First-principles data

At the DFT (r2SCAN) level, full-Heusler Co2FeGe shows a crystallographic density Dx of 8.82 g/cm³, an energy relative to competing phases of -23 meV/atom, an atomisation energy per atom of 4.70 eV atom⁻¹ and a N(EF) of 0.15 per eV per atom. At the DFT (r2SCAN) level, the (0001) facet of rhombohedral MgNi2Cu3 intermetallic (space group R-3m) (12.5 Å film) shows a surface energy σ of 1.3 J/m².